DFT results

## NiRhP [No. 189]
r²SCAN, with a core hole results
mean Ni 2p3/2 binding energy with a core hole: 852.88 eV
range of the Ni 2p3/2 binding energies over the sites: 0.00 eV